Calculated properties

zircon (ZrSiO4) was studied in r²SCAN, where its volume of the conventional unit cell equals 261.6 Å³ and its number of atoms in the cell equals 24.
trigonal ordered Ge0.25Si0.75O2 [P3_221] was studied in r²SCAN, where its volume of the conventional unit cell (36 atoms) equals 461.9 Å³.
monoclinic ordered Si0.5Ge0.5 [Pm] was studied in GFN1-xTB (tight binding), where its volume of the conventional unit cell (8 atoms) equals 184.8 Å³.
LiCu2TaSe4 [P-42m] was studied in WC, where its volume of the conventional unit cell (Z = 1) equals 197.8 Å³.
Within rev-vdW-DF2, orthorhombic AuBiH4 [Cmmm] is found to have a volume of the conventional unit cell (Z = 2) of 155.4 Å³.
monoclinic Nb2Co2Al [C2/m] was studied in PET-OMat-S (machine-learned potential), where its volume of the conventional unit cell (10 atoms) equals 145.3 Å³.
Within GGA-PBE, orthorhombic ordered PdGe0.5Si0.5 [Pmn2_1] is found to have a volume of the conventional unit cell of 127.7 Å³ and a number of atoms in the cell of 8.
ScZrPd6 [P4/mmm] was studied in r2SCAN+SOC, where its volume of the conventional unit cell (Z = 1) equals 126.5 Å³.
monoclinic BiSbSeTe2 [P2/m] was studied in r2SCAN+D3(BJ), where its volume of the conventional unit cell (10 atoms) equals 319.3 Å³ and its volume per atom equals 31.93 Å³.
orthorhombic ZrCoSi [Pnma] was studied in r²SCAN, where its volume of the conventional unit cell equals 175.5 Å³ and its number of formula units Z equals 4.
Within r2SCAN0, SrThCl6 [R-3] is found to have a volume of the conventional unit cell (hexagonal axes, Z = 3) of 782.2 Å³.
Within GGA-PBEsol, tetragonal BScN2 [P-4m2] is found to have a volume of the conventional unit cell of 38.20 Å³ and a number of formula units Z of 1.
Within GGA-PBEsol, tetragonal AlGaB2P4 [P-42m] is found to have a volume of the conventional unit cell of 124.7 Å³ and a number of formula units Z of 1.
Within r²SCAN, KBC [P63/mmc] is found to have a volume of the conventional unit cell of 69.11 Å³, a number of atoms in the cell of 6 and a volume per atom of 11.52 Å³.
Within r2SCANh, triclinic Sr32Ge8N31Cl [P1] is found to have a volume of the conventional unit cell (72 atoms) of 1313 Å³ and a volume per atom of 18.24 Å³.
trigonal TlCdRhF6 [P312] was studied in r²SCAN, where its volume of the conventional unit cell equals 162.4 Å³, its number of formula units Z equals 1 and its volume per atom equals 18.05 Å³.
Within PET-OMat-S (machine-learned potential), Mg2TeS [P-4m2] is found to have a volume of the conventional unit cell of 113.1 Å³ and a number of formula units Z of 1.
orthorhombic Tb3O4I [Cmcm] was studied in GGA-PBE, where its volume of the conventional unit cell (Z = 4) equals 590.7 Å³ and its volume per atom equals 18.46 Å³.
trigonal Pb2Be4S3Se3 [P3m1] was studied in HISS+SOC, where its volume of the conventional unit cell equals 251.6 Å³ and its number of formula units Z equals 1.
AlB2-type yttrium diboride was studied in r²SCAN, where its volume of the conventional unit cell (3 atoms) equals 36.44 Å³.
monoclinic Tl2WCl4Br2 [C2/m] was studied in PET-OMat-S (machine-learned potential), where its volume of the conventional unit cell equals 556.8 Å³ and its number of formula units Z equals 2.
orthorhombic BaPtGaSn2 [Fmm2] was studied in r²SCAN, where its volume of the conventional unit cell (20 atoms) equals 504.6 Å³ and its volume per atom equals 25.23 Å³.
Within r²SCAN, trigonal SrCuZnGaS4 [P3_1] is found to have a volume of the conventional unit cell of 509.8 Å³ and a number of formula units Z of 3.
Within r2SCAN+D3(BJ), monoclinic Al3B5N5P3 [Cm] is found to have a volume of the conventional unit cell of 346.0 Å³, a number of formula units Z of 2 and a volume per atom of 10.81 Å³.